First-principles data

At the PET-MAD-S 1.6 (machine-learned potential) level, tetragonal AgScSe₂ [No. 122] (on the lattice of AgInSe2) shows a lowest optical phonon at the zone centre (negative if imaginary) of 16.86 cm⁻¹.

At the PBEsol level, Ga2Al3N5 [Imm2] (at 10 GPa) shows a lowest optical phonon at the zone centre (negative if imaginary) of 129.9 cm⁻¹, a mean lattice thermal conductivity at 300 K of 120.1 W/(m K) and a mean lattice thermal conductivity at 300 K with a single isotope of each element of 127.7 W/(m K).

At the PBEsol level, tetragonal BaSr₂Ga [No. 99] shows a lowest optical phonon at the zone centre (negative if imaginary) of 48.46 cm⁻¹, a resistivity from phonons at 300 K (in the basal plane) of 48.14 μΩ cm, a resistivity from phonons at 300 K (along c) of 73.34 μΩ cm, an electron-phonon coupling constant λ of 0.282 and an electrons' mean free path at 300 K of 6.411 nm.

At the PBEsol level, tetragonal NiCuIn₄ [No. 123] shows a lowest optical phonon at the zone centre (negative if imaginary) of 74.50 cm⁻¹.

At the r2SCAN level, trigonal TlCuBrI [No. 156] shows a lowest optical phonon at the zone centre (negative if imaginary) of 18.82 cm⁻¹.

According to HSE12s, cubic TiNiCuAl [No. 216] has a lowest optical phonon at the zone centre (negative if imaginary) of 133.4 cm⁻¹.

According to PET-MAD-S 1.6 (machine-learned potential), tetragonal InAlGe₂ [No. 123] (on the lattice of InAlSn2) has a lowest optical phonon at the zone centre (negative if imaginary) of -33.55 cm⁻¹.

According to HSE06, orthorhombic NbPd [No. 51] has a lowest optical phonon at the zone centre (negative if imaginary) of 41.51 cm⁻¹.